## scheelite WCaO₄
DFT-PBE results
remark: the highest polar mode's
TO(Γ) frequency: 769 1/cm